Calculated properties

We ran r2SCAN on orthorhombic Nb6VMo5 (Immm) and found that its B_0 is 206 GPa.
When orthorhombic Ho2ZrS5 (Pnma) is calculated with r2SCAN, the B_0 is 93 GPa.
We ran r2SCAN on tetragonal RhSnIrO6 (P4_2nm) and found that its B_0 is 244 GPa.
When tetragonal Sc6AlSn (P4/mmm) is calculated with r2SCAN, the B_0 is 68 GPa.
When trigonal MgZrSb2 (P-3m1) is calculated with r²SCAN+rVV10, the B_0 is 68 GPa.
When Heusler YCu2In (Fm-3m) is calculated with PET-OMAD-S (machine-learned potential), the B_0 is 90 GPa.
We ran r2SCAN on triclinic Cs2In2(Te4O10)(TeO3)2 (P-1) and found that its B_0 is 33 GPa.
We ran r²SCAN+rVV10 on orthorhombic Cd2ZnSe2S (Cmc2_1) and found that its B_0 is 62 GPa.